[SOGGA] YRu2GeC (Cmcm): average DOS within approximately ±0.4 eV of the Fermi level = 0.597 states/eV per atom
[r2SCAN] hexagonal AlZn3Ca2 (P6_3/mmc), magnesium substituting for zinc (Mg_Zn), 1 out of 18: average DOS within approximately ±0.4 eV of the Fermi level = 0.377 states/eV per atom
[HSE06] VWRh6 (P-6m2), neutral Rh vacancy (site 1 of 2), 24-atom cell: average DOS within approximately ±0.4 eV of the Fermi level = 0.528 states/eV per atom
[PBEsol] triclinic Cu6Pt (P-1): average DOS within approximately ±0.4 eV of the Fermi level = 0.353 states/eV per atom
[MS-PBEl] tetragonal Cu2Ir4TiZr (P4/mmm), 1/1 superlattice (remark: doubtful: the average over energy may be far from the value at the Fermi level itself, and can even change the other way): average DOS within approximately ±0.4 eV of the Fermi level = 0.710 states/eV per atom
[r2SCAN] Ti2WCuAl8 (Amm2), Ga substituting for Al (next to 8 Al, 1 Cu, 2 Ti and 1 W), 1 in 24: average DOS within approximately ±0.4 eV of the Fermi level = 0.401 states/eV per atom
[r2SCAN+D3(BJ)] YIrBi (P31m), neutral Bi vacancy, 27-atom cell: average DOS within approximately ±0.4 eV of the Fermi level = 0.432 states/eV per atom
[PBEsol] tetragonal Cu2TiGe (P4/mmm): average DOS within approximately ±0.4 eV of the Fermi level = 0.591 states/eV per atom, Voigt–Reuss–Hill shear modulus = 64.32 GPa, polycrystalline Young's modulus (Hill) = 168.6 GPa, single-crystal elastic constant C11 = 213.8 GPa, single-crystal elastic constant C12 = 139.0 GPa, single-crystal elastic constant C13 = 112.4 GPa
[HSE06] hexagonal InAg3 (P6_3/mmc) (remark: doubtful): average DOS within approximately ±0.4 eV of the Fermi level = 0.284 states/eV per atom
[r2SCAN+SOC] hexagonal ordered Ta0.5Nb0.5C (P-6m2), nitrogen substituting for carbon (N_C) (next to 3 Nb and 2 Ta), 1 out of 16 (remark: doubtful): average DOS within approximately ±0.4 eV of the Fermi level = 0.378 states/eV per atom
[PBEsol] tetragonal Bi2In4SbSe (I-42m): average DOS within approximately ±0.4 eV of the Fermi level = 0.279 states/eV per atom, Voigt–Reuss–Hill shear modulus = 9.77 GPa, polycrystalline Young's modulus (Hill) = 26.92 GPa, single-crystal elastic constant C11 = 48.32 GPa, single-crystal elastic constant C12 = 32.26 GPa, single-crystal elastic constant C13 = 31.14 GPa
[revTPSS] hexagonal InZr6Hf (P-6m2): average DOS within approximately ±0.4 eV of the Fermi level = 1.013 states/eV per atom
[r2SCAN+D3(BJ)-ATM] tetragonal ZrYSb (I4/mmm): average DOS within approximately ±0.4 eV of the Fermi level = 0.894 states/eV per atom
[LDA] HfCuGa (P63/mmc): average DOS within approximately ±0.4 eV of the Fermi level = 0.623 states/eV per atom
[rVV10] orthorhombic Zn3Sc6CdMg2 (Cmmm): average DOS within approximately ±0.4 eV of the Fermi level = 0.960 states/eV per atom
[r2SCAN] CoPtNi2 (P4/mmm): average DOS within approximately ±0.4 eV of the Fermi level = 0.910 states/eV per atom, degree of spin polarisation around E_F = -68.59 %, largest on-site spin moment = 2.045 μB
[HSE06] orthorhombic Rh2SrB2 (Fddd), carbon substituting for boron (C_B), 1 out of 12: average DOS within approximately ±0.4 eV of the Fermi level = 0.171 states/eV per atom
[TM] CdSe (Fm-3m): average DOS within approximately ±0.4 eV of the Fermi level = 0.297 states/eV per atom
[LDA] monoclinic Sn3Bi2As6 (Cm), aluminum substituting for tin (Al_Sn) (site 1 of 3), 1 out of 9: average DOS within approximately ±0.4 eV of the Fermi level = 0.288 states/eV per atom
[PBEsol] Co2Pd4NiPt (Pm): average DOS within approximately ±0.4 eV of the Fermi level = 1.200 states/eV per atom, degree of spin polarisation around E_F = -43.64 %, largest on-site spin moment = 1.950 μB
[r2SCAN] monoclinic BiCu4Au8 (C2/m): average DOS within approximately ±0.4 eV of the Fermi level = 0.349 states/eV per atom
[N12] monoclinic Co3Sc2LuC6 (C2): average DOS within approximately ±0.4 eV of the Fermi level = 0.404 states/eV per atom, excess enthalpy over a mechanical mixture of Amm2 ScCoC2 and Amm2 LuCoC2 = 8.897 meV per atom
[SG4] orthorhombic Co4FeCr3 (Fmm2): average DOS within approximately ±0.4 eV of the Fermi level = 1.069 states/eV per atom
[HISS] trigonal NbTi5N6 (P-3m1): average DOS within approximately ±0.4 eV of the Fermi level = 0.323 states/eV per atom
[r2SCAN+SOC] tetragonal TiHfSb (P4/nmm), bismuth substituting for antimony (Bi_Sb), 1 out of 8: average DOS within approximately ±0.4 eV of the Fermi level = 0.586 states/eV per atom
[HISS] rhombohedral WC2 (R-3m): average DOS within approximately ±0.4 eV of the Fermi level = 0.230 states/eV per atom
[PBEsol] tetragonal CuNiV2 (P4/mmm): average DOS within approximately ±0.4 eV of the Fermi level = 1.025 states/eV per atom
[r2SCAN+rVV10] VNi2Si3 (R3m): average DOS within approximately ±0.4 eV of the Fermi level = 0.496 states/eV per atom
[PBEsol] tetragonal AlFe2Si (P4/mmm): average DOS within approximately ±0.4 eV of the Fermi level = 0.851 states/eV per atom
[PBEsol] monoclinic ordered LaAl0.75Ga0.25 (Cm): average DOS within approximately ±0.4 eV of the Fermi level = 1.191 states/eV per atom, highest Γ-point phonon frequency of the simulation cell = 328.2 cm⁻¹
[AM05] rhombohedral B6Ge (R-3m): average DOS within approximately ±0.4 eV of the Fermi level = 0.140 states/eV per atom
[HSE06] tetragonal AuAg2Y2Ca (I4mm): average DOS within approximately ±0.4 eV of the Fermi level = 0.547 states/eV per atom